Calculated properties

r2SCAN meta-GGA predicts that K₄La₃BiO₈ (potassium lanthanum bismuth oxide) (R3̄m, no. 166) has an electron effective mass m* of 2.50 m_0.
r2SCAN meta-GGA predicts that LiCuPdCl₆ (lithium copper palladium chloride) (P4₂nm, no. 102) has an electron effective mass m* of 0.78 m_0.
r2SCAN meta-GGA predicts that Cu1 O9 S3 (Cc, no. 9) has an electron effective mass m* of 41.00 m_0.
r2SCAN meta-GGA gives NaCu₂O₂ (sodium copper oxide) (Pnma, no. 62) an electron effective mass m* of 19.00 m_0.